Simulation summary

formula, space group, method, magnetic moment [μB/atom]
rhombohedral Ni3Bi2S2, "R-3m, #166", r²SCAN+rVV10, 0.00